Within r2SCAN+U, rhombohedral MnTe6O13 (space group R-3) (remark: without LO-TO splitting) is found to have a top zone-centre optical mode of 786 1/cm.
Within r2SCAN meta-GGA, pyrochlore Lu2Ti2O7 (space group Fd-3m) (+1% strain along [001], no Poisson relaxation) (remark: without LO-TO splitting) is found to have a top zone-centre optical mode of 794 1/cm.
Within vdW-DF, hexagonal close-packed Ti ((10-10) plane strained biaxially by -2.4%) (remark: without LO-TO splitting) is found to have a top zone-centre optical mode of 211 1/cm.
Within r2SCAN meta-GGA, rhombohedral Rb3WO3F3 (space group R3) (remark: without LO-TO splitting) is found to have a top zone-centre optical mode of 919 1/cm.